Simulation summary

compound & symmetry & case & functional & dimensionless figure of merit at 600 K, optimized over hole concentration, with the phonon thermal conductivity scaled from 300 K \\
\hline
tetragonal CaPb$_4$Se$_5$ & #139 & temperature: 600, bands: hse06, carriers: holes, doping: 19 & derived from AMSET without the carriers' screening of phonons (r2SCAN's bands fitted to HSE06's, with spin-orbit coupling), and from the phonons' Boltzmann equation (r2SCAN+rVV10) & 0.61 \\
CuZn2Au3Si2Te8 & P-4 & temperature: 600, bands: hse06, carriers: holes, doping: 19 & derived from AMSET without the carriers' screening of phonons (r2SCAN's bands fitted to HSE06's, with spin-orbit coupling), and from the phonons' Boltzmann equation (r2SCAN) & 2.69 \\